Calculations on Cs2OsO2Br4 (C2/m) with GGA-PBEsol yield a mean electronic dielectric constant ε_∞ of 3.245 and a directionally averaged long-wavelength refractive index of 1.801.